## Cs2KVF6 (R-3m)
r2SCAN+U results
avg. on-site spring constant k of Cs: 33 N/m
avg. on-site spring constant k of K: 62 N/m
avg. on-site spring constant k of V: 406 N/m
avg. on-site spring constant k of F: 85 N/m

## MgGa2O4 (magnesium gallate) (R3m)
r2SCAN results
ν of the strongest IR band: 376 cm-1
intensity of the strongest IR band: 1556 km/mol
total intensity of the IR-active modes: 4414 km/mol
highest polar longitudinal optical phonon frequency: 729 cm-1

## beta′-arsenic tritelluride, electron transport
HSE06 results
S at carrier concentration 1e+18 cm⁻³ and T = 300 K: -377 μV/K
S at carrier concentration 1e+19 cm⁻³ and T = 300 K: -205 μV/K
S at carrier concentration 1e+20 cm⁻³ and T = 300 K: -106 μV/K
S at carrier concentration 1e+21 cm⁻³ and T = 300 K: -35 μV/K

## Ta8N (P42/mnm)
r2SCAN results
tantalum 5d density of states at the Fermi energy per eV per tantalum atom: 0.71
nitrogen 2p density of states at the Fermi energy per eV per nitrogen atom: 0.069